Computed values

[DFT (r2SCAN)] FeLaSi (P4/nmm): width of the magnon spectrum = 472 meV